Computed values

Task: estimate the r2SCAN result for Cd2OSe (I-42d, #122).
Answer: cell volume V (Z = 4) 344.9 Å³ and volume per atom 21.55 Å³

Q: What does PBEsol give for Ag2NiSn (Pmn21)?
A: The cell volume V is 128.9 Å³, the number of formula units Z is 2 and the volume per atom is 16.11 Å³.